First-principles data

P5Tm (P2_1/m, No. 11), mobile electrons; r2SCAN + SOC (remark: The undoped crystal's own electrons and holes change the coefficient by 10 μV/K or more up to 10¹⁹ per cm³ at 600 K and up to 10¹⁹ at 900 K, and the second set's often at heavier doping and lower temperature too. Those values hang on the gap, and on giving electrons and holes the same relaxation time. r2SCAN usually makes a gap too narrow. In the DFT code and without spin-orbit coupling, HSE06 gives these bands a gap of 0.69 eV); highest power factor over relaxation time (with a coefficient of at least 100 microvolt per K, 600 K) 11 ×10¹⁰ W/(m K² s)